Computed values

r2SCAN run on FeAl (space group P21/m, #11) finished: magnetic moment = 0.00 μB/formula unit
r2SCAN run on LaPd2Ga (space group Pnma, #62) finished: total spin moment per formula unit = 0.00 μB
PBEsol run on Fe4Pt3Ag2 (space group C2/m, #12) (remark: another spin order may be lower) finished: magnetic moment = 12.67 μB/formula unit
r2SCAN run on MgPd12Pt3 (space group P4/mmm, #123) finished: total magnetic moment per formula unit = 3.74 μB
rVV10 run on Ni2SbTe2 (space group P63/mmc, #194) finished: magnetic moment = 0.00 μB/formula unit
HSE06 run on ilmenite NiTiO3 (space group R-3, #148) finished: total magnetic moment = 0.00 μB/formula unit
r2SCAN+U run on Ba2NpI8 (space group C2/m, #12) finished: net magnetic moment = 0.00 μB/formula unit
PBEsol run on CoNi2Cd (space group P4/mmm) (remark: another spin order may be lower) finished: total spin moment per formula unit = 2.64 μB
r2SCAN run on ZnCuAl4O8 (space group F-43m) (remark: another spin order may be lower) finished: net magnetic moment = 1.00 μB/formula unit
LDA run on Hf2Ti2CrN4 (space group Cm, #8) finished: total magnetic moment per formula unit = 0.44 μB
r2SCAN run on Zr5CuSn3 (space group P63/mcm, #193) finished: magnetic moment = 0.00 μB/formula unit
r2SCAN run on Ti2VIn (space group P4/mmm) finished: magnetic moment per formula unit = 0.00 μB
vdW-DF-cx run on Mn6FeGaN2 (space group Fm-3m) finished: total spin moment per formula unit = 0.35 μB
r2SCAN run on orthorhombic YCrO3 (remark: not the ground state) finished: net moment = 3.0 μB/formula unit
r2SCAN run on V2Co9Zn (space group P4/mmm, #123) finished: magnetic moment per formula unit = 8.80 μB
r2SCAN run on GdNi2P2 (space group I4/mmm, #139) finished: total spin moment = 0.00 μB/formula unit
HSE06 run on Fe2RuSn3 (space group Imma, #74) (remark: another spin order may be lower) finished: magnetic moment = 5.90 μB/formula unit
r2SCAN-L run on MnIr2Ga (space group P4/mmm, #123) (remark: other calculations of this phase find no net moment) finished: total magnetic moment per formula unit = 4.00 μB
r2SCAN+U run on CoPtF6 (space group R-3, #148) finished: magnetic moment per formula unit = 3.00 μB
AM05 run on NpP (space group Pm-3m) (remark: another spin order may be lower) finished: net magnetic moment = 3.72 μB per formula unit
LDA run on L21 Ni2MnSn finished: total magnetic moment = 3.77 μB per formula unit
r2SCAN+rVV10 run on TcIrB4 (space group Pmm2, #25) finished: M_tot = 0.00 μB per formula unit
r2SCAN+rVV10 run on Cu2Hg3S4 (space group C2/c, #15) finished: magnetic moment = 0.00 μB per formula unit
r2SCAN+rVV10 run on NaTlNpBr6 (space group P-31c, #163) finished: net magnetic moment = 3.00 μB per formula unit